Simulation summary

At the r2SCAN+rVV10 level, triclinic C14H22Cd2N6O12 (P-1) shows a bulk over shear modulus of 2.56, a longitudinal sound speed of 3.82 km/s, a transverse sound speed of 1.94 km/s, a mean sound speed of 2.17 km/s, a Debye temperature of 308 K and a minimum lattice thermal conductivity of 0.97 W/(m K).

According to r2SCAN+rVV10, single-layer SnS contacted by Ru (11-20) (remark: the sheet didn't stay whole) has a unrelaxed work of separation of 4.138 J/m², a spacing of 1.605 Å, a work function of the contact of 4.438 eV and a change of vacuum level on adding the sheet of -0.301 eV.

At the DFT-r2SCAN level, Cs2CeAg2Te4 (C2/m) shows a r2SCAN gap without the coupling of 0.23 eV.

According to r2SCAN+rVV10, tetragonal CH3LaO7S (P43) has a mean electron effective mass of 10.00 m_e.

At the DFT-r2SCAN level, NbCrB4 (P6/mmm) shows a field gradient Vzz (Nb) of 4.22 ×10²¹ V/m², a field gradient's asymmetry (Nb) of 0.00, a quadrupole coupling size (Nb) of 32.7 MHz, a highest NQR line (Nb) of 5.44 MHz, a field gradient Vzz (Cr) of 3.07 ×10²¹ V/m² and a field gradient's asymmetry (Cr) of 0.00.

According to DFT-HSE06, monoclinic RbMgNiCl6 (C2) has a sizes of the largest moments within atomic spheres (Ni) of 1.06 μB.

At the DFT-r2SCAN level, NbCo4Au (F-43m) shows a reflectance (450 nm) of 59 %, a reflectance (550 nm) of 55 %, a reflectance (633 nm) of 59 % and a reflectance (650 nm) of 60 %.

According to r2SCAN+U+rVV10, trigonal KNiIrCl6 (P312) has an effective density of valence states at 300 K of 5.8e+20 per cm³, a distance to the next valence band of its spin of 0.01 eV and a distance to the valence top of the other spin of 0.01 eV.